Calculated properties

| formula | space group | functional | result |
|---|---|---|---|
| CaY2Si2S8 | Cc | r2SCAN | per-axis rms displacement of Ca atoms from equilibrium at 298 K 0.138 Å; per-axis rms displacement of Y atoms from equilibrium at 298 K 0.112 Å; per-axis rms displacement of Si atoms from equilibrium at 298 K 0.107 Å; per-axis rms displacement of S atoms from equilibrium at 298 K 0.120 Å |
| Heusler Ru2CrGe | - | r2SCAN | per-axis rms displacement of Ru atoms from equilibrium at 298 K 0.052 Å; per-axis rms displacement of Cr atoms from equilibrium at 298 K 0.055 Å; per-axis rms displacement of Ge atoms from equilibrium at 298 K 0.060 Å |
| Ca6Sn2NF | Fm-3m | r2SCAN | per-axis rms displacement of Ca atoms from equilibrium at 298 K 0.106 Å; per-axis rms displacement of Sn atoms from equilibrium at 298 K 0.092 Å; per-axis rms displacement of N atoms from equilibrium at 298 K 0.083 Å; per-axis rms displacement of F atoms from equilibrium at 298 K 0.111 Å |
| K2PrCl5 | Pnma | r²SCAN+rVV10 | per-axis rms displacement of K atoms from equilibrium at 298 K 0.151 Å; per-axis rms displacement of Pr atoms from equilibrium at 298 K 0.112 Å; per-axis rms displacement of Cl atoms from equilibrium at 298 K 0.139 Å |
| BaCa2F6 | C2/m | r2SCAN | per-axis rms displacement of Ba atoms from equilibrium at 298 K 0.123 Å; per-axis rms displacement of Ca atoms from equilibrium at 298 K 0.106 Å; per-axis rms displacement of F atoms from equilibrium at 298 K 0.153 Å |
| HgZnSe2 | Pna21 | r²SCAN+rVV10 | per-axis rms displacement of Hg atoms from equilibrium at 298 K 0.177 Å; per-axis rms displacement of Zn atoms from equilibrium at 298 K 0.132 Å; per-axis rms displacement of Se atoms from equilibrium at 298 K 0.124 Å |
| LiNbO3-type MgTiO3 | - | r2SCAN | per-axis rms displacement of Mg atoms from equilibrium at 298 K 0.071 Å; per-axis rms displacement of Ti atoms from equilibrium at 298 K 0.058 Å; per-axis rms displacement of O atoms from equilibrium at 298 K 0.070 Å |
| K2ZnH4 | Pnma | r2SCAN | per-axis rms displacement of K atoms from equilibrium at 298 K 0.155 Å; per-axis rms displacement of Zn atoms from equilibrium at 298 K 0.129 Å; per-axis rms displacement of H atoms from equilibrium at 298 K 0.215 Å |
| AlGeTe | R-3m | r²SCAN+rVV10 | per-axis rms displacement of Al atoms from equilibrium at 298 K 0.118 Å; per-axis rms displacement of Ge atoms from equilibrium at 298 K 0.111 Å; per-axis rms displacement of Te atoms from equilibrium at 298 K 0.116 Å |
| Nb7B4C4 | Immm | r2SCAN | per-axis rms displacement of Nb atoms from equilibrium at 298 K 0.049 Å; per-axis rms displacement of B atoms from equilibrium at 298 K 0.061 Å; per-axis rms displacement of C atoms from equilibrium at 298 K 0.058 Å |
| Ba3MgIrO6 | R-3c | r2SCAN | per-axis rms displacement of Ba atoms from equilibrium at 298 K 0.080 Å; per-axis rms displacement of Mg atoms from equilibrium at 298 K 0.083 Å; per-axis rms displacement of Ir atoms from equilibrium at 298 K 0.060 Å; per-axis rms displacement of O atoms from equilibrium at 298 K 0.088 Å |
| Ba3CaIr2O9 | C2/c | r2SCAN | per-axis rms displacement of Ba atoms from equilibrium at 298 K 0.100 Å; per-axis rms displacement of Ca atoms from equilibrium at 298 K 0.072 Å; per-axis rms displacement of Ir atoms from equilibrium at 298 K 0.065 Å; per-axis rms displacement of O atoms from equilibrium at 298 K 0.106 Å |